First-principles data

1. rhombohedral CGeSi6 (No. 160): GFN1-xTB (tight binding) unit cell volume (hexagonal axes) 476.8 Å³, number of formula units Z 3, volume per atom 19.87 Å³
2. orthorhombic Ge6TaZr2 (No. 21): r²SCAN+rVV10 unit cell volume 308.7 Å³, number of atoms in the cell 18
3. 14H-SiC (P3m1): MEAM (force field) unit cell volume 289.9 Å³, number of formula units Z 14, volume per atom 10.35 Å³
4. Fe2Pd3Cu (P4/mmm): r2SCAN unit cell volume (6 atoms) 81.48 Å³, volume per atom 13.58 Å³
5. CuPt-ordered As2GaIn (No. 160): PET-OMat-S (machine-learned potential) unit cell volume (hexagonal axes) 321.3 Å³, number of atoms in the cell 12
6. Hf5Ir (C2/m): OFR2 cell volume V 240.1 Å³, number of atoms in the cell 12
7. tetragonal AuGa3La (No. 107): AM05 cell volume (Z = 2) 200.2 Å³
8. chalcopyrite ZnGeP2 (I-42d): PBEsol volume of the unit cell (16 atoms) 315.1 Å³
9. orthorhombic Ga3Pd (No. 62): r2SCAN unit cell volume 264.8 Å³, number of formula units Z 4, volume per atom 16.55 Å³
10. Ba2ZrNbO6 (P4/mmm): PBEsol unit cell volume 140.6 Å³, number of formula units Z 1
11. PtCuAl4 (I422): PBE conventional cell volume (Z = 2) 189.0 Å³, volume per atom 15.75 Å³
12. tetragonal Hf2RhRu (No. 123): vdW-DF3-opt2 conventional cell volume 67.24 Å³, number of formula units Z 1